Calculated properties

When orthorhombic Ag₅PTe₂S₄ in No. 38 is calculated with DFT (r2SCAN), the distance between the nearest phosphorus and sulfur atoms is 2.07 Å, the distance between the nearest silver and sulfur atoms is 2.54 Å and the distance between the nearest silver and tellurium atoms is 2.82 Å. When monoclinic Rb₂KPaS₄ in No. 10 is calculated with r2SCAN+rVV10, the distance between the nearest protactinium and sulfur atoms is 2.55 Å, the distance between the nearest potassium and sulfur atoms is 3.10 Å and the distance between the nearest rubidium and sulfur atoms is 3.21 Å. When tetragonal Sc₂CrGaC in No. 123 is calculated with DFT (r2SCAN), the distance between the nearest chromium and carbon atoms is 2.01 Å, the distance between the nearest scandium and carbon atoms is 2.23 Å and the distance between the nearest scandium and gallium atoms is 3.00 Å. We ran DFT (r2SCAN) on orthorhombic SrCa₆Sn₃N₂ in No. 65 and found that its distance between the nearest calcium and nitrogen atoms is 2.25 Å, its distance between the nearest strontium and nitrogen atoms is 2.66 Å, its shortest Sn–Sn bond length is 3.13 Å and its distance between the nearest calcium and tin atoms is 3.34 Å. We ran DFT (r2SCAN) on Zr6SiSb2 in P-62m and found that its distance between the nearest zirconium and silicon atoms is 2.69 Å and its distance between the nearest zirconium and antimony atoms is 2.93 Å. When monoclinic Sc₂Cu₄Zn₃ in No. 12 is calculated with DFT (r2SCAN), the shortest Cu–Cu bond length is 2.40 Å, the distance between the nearest copper and zinc atoms is 2.55 Å and the distance between the nearest scandium and copper atoms is 2.61 Å. We ran r2SCAN+rVV10 on orthorhombic C₈H₁₂N₂S₂Zn₂ in No. 36 and found that its distance between the nearest nitrogen and hydrogen atoms is 1.02 Å, its distance between the nearest hydrogen and carbon atoms is 1.08 Å, its shortest C–C bond length is 1.39 Å, its distance between the nearest nitrogen and zinc atoms is 2.10 Å and its distance between the nearest zinc and sulfur atoms is 2.30 Å. We ran DFT (r2SCAN) on tetragonal Hf₂Ni₄AlSi₃ in No. 115 and found that its distance between the nearest nickel and silicon atoms is 2.18 Å, its distance between the nearest nickel and aluminum atoms is 2.32 Å and its distance between the nearest hafnium and silicon atoms is 2.85 Å. When CaSn(CO3)2 in R-3 is calculated with DFT (r2SCAN), the distance between the nearest carbon and oxygen atoms is 1.29 Å, the distance between the nearest calcium and oxygen atoms is 2.34 Å and the distance between the nearest tin and oxygen atoms is 2.53 Å. When Pt12Si5 in P4/n is calculated with DFT (r2SCAN), the distance between the nearest platinum and silicon atoms is 2.35 Å. We ran DFT (r2SCAN) on hexagonal YRh₂Ge in No. 194 and found that its distance between the nearest rhodium and germanium atoms is 2.47 Å, its distance between the nearest yttrium and rhodium atoms is 3.03 Å and its distance between the nearest yttrium and germanium atoms is 3.20 Å. We ran r2SCAN+rVV10 on Zn2AuGaTe4 in I-42m and found that its distance between the nearest gallium and tellurium atoms is 2.63 Å, its distance between the nearest zinc and tellurium atoms is 2.64 Å and its distance between the nearest gold and tellurium atoms is 2.71 Å. When rhombohedral CsYTe₃O₈ in No. 148 is calculated with DFT (r2SCAN), the distance between the nearest tellurium and oxygen atoms is 1.85 Å, the distance between the nearest yttrium and oxygen atoms is 2.26 Å and the distance between the nearest cesium and oxygen atoms is 3.11 Å. We ran DFT (r2SCAN) on Ba4PdAu2 in C2/m and found that its distance between the nearest barium and palladium atoms is 3.21 Å and its distance between the nearest barium and gold atoms is 3.26 Å. We ran DFT (r2SCAN) on monoclinic ordered Zr₀.₅Ti₂.₅N₂ in No. 12 and found that its distance between the nearest titanium and nitrogen atoms is 2.03 Å and its distance between the nearest zirconium and nitrogen atoms is 2.19 Å. When monoclinic Ti₄CSe₅ in No. 12 is calculated with DFT (r2SCAN), the distance between the nearest titanium and carbon atoms is 2.12 Å and the distance between the nearest titanium and selenium atoms is 2.50 Å. We ran DFT (r2SCAN) on orthorhombic Sc₆Mg₂Fe in No. 38 and found that its distance between the nearest scandium and iron atoms is 2.64 Å and its distance between the nearest scandium and magnesium atoms is 3.13 Å. We ran r2SCAN+rVV10 on K3Cr2P3S12 in P21/c and found that its distance between the nearest phosphorus and sulfur atoms is 1.97 Å, its distance between the nearest chromium and sulfur atoms is 2.38 Å and its distance between the nearest potassium and sulfur atoms is 3.10 Å. When tetragonal In₉Ga₂Sn in No. 123 is calculated with DFT (r2SCAN), the distance between the nearest indium and gallium atoms is 3.20 Å, the shortest In–In bond length is 3.20 Å and the distance between the nearest indium and tin atoms is 3.20 Å. We ran r2SCAN+rVV10 on monoclinic CsReBr₆ in No. 15 and found that its distance between the nearest rhenium and bromine atoms is 2.48 Å and its distance between the nearest cesium and bromine atoms is 3.66 Å. We ran DFT (r2SCAN) on Ti10CuSb5 in I422 and found that its distance between the nearest copper and antimony atoms is 2.61 Å, its shortest Ti–Ti bond length is 2.61 Å, its distance between the nearest titanium and antimony atoms is 2.75 Å and its distance between the nearest titanium and copper atoms is 2.76 Å. When orthorhombic Ru₆Al₅As in No. 71 is calculated with DFT (r2SCAN), the distance between the nearest ruthenium and arsenic atoms is 2.53 Å and the distance between the nearest ruthenium and aluminum atoms is 2.55 Å. When hexagonal ScRhAl in No. 189 is calculated with DFT (r2SCAN), the distance between the nearest rhodium and aluminum atoms is 2.54 Å and the distance between the nearest scandium and rhodium atoms is 2.80 Å. We ran r2SCAN+rVV10 on triclinic C₁₉H₁₆CrO₃Si in No. 2 and found that its distance between the nearest hydrogen and carbon atoms is 1.08 Å, its distance between the nearest carbon and oxygen atoms is 1.16 Å, its shortest C–C bond length is 1.22 Å, its distance between the nearest chromium and carbon atoms is 1.82 Å and its distance between the nearest silicon and carbon atoms is 1.82 Å. When MgHfO3 in R-3 is calculated with DFT (r2SCAN), the distance between the nearest hafnium and oxygen atoms is 2.02 Å and the distance between the nearest magnesium and oxygen atoms is 2.08 Å. When hexagonal Mg₂Mn₃O₈ in No. 186 is calculated with r2SCAN+U, the distance between the nearest manganese and oxygen atoms is 1.86 Å and the distance between the nearest magnesium and oxygen atoms is 1.92 Å. When monoclinic AgGaTe₂ in No. 14 is calculated with r2SCAN+rVV10, the distance between the nearest gallium and tellurium atoms is 2.63 Å and the distance between the nearest silver and tellurium atoms is 2.79 Å. We ran r2SCAN+rVV10 on orthorhombic SrAg₂SiTe₄ in No. 23 and found that its distance between the nearest silicon and tellurium atoms is 2.52 Å, its distance between the nearest silver and tellurium atoms is 2.75 Å and its distance between the nearest strontium and tellurium atoms is 3.49 Å. When orthorhombic TiPSe in No. 71 is calculated with DFT (r2SCAN), the shortest P–P bond length is 2.29 Å, the distance between the nearest titanium and phosphorus atoms is 2.60 Å and the distance between the nearest titanium and selenium atoms is 2.62 Å. We ran DFT (r2SCAN) on LaAlGe in I41md and found that its distance between the nearest aluminum and germanium atoms is 2.46 Å and its distance between the nearest lanthanum and germanium atoms is 3.29 Å. When Mg5AgAu6 in Immm is calculated with DFT (r2SCAN), the distance between the nearest magnesium and gold atoms is 2.78 Å and the distance between the nearest silver and gold atoms is 2.88 Å. When CaMg2S3 in P-3m1 is calculated with DFT (r2SCAN), the distance between the nearest magnesium and sulfur atoms is 2.63 Å and the distance between the nearest calcium and sulfur atoms is 2.79 Å.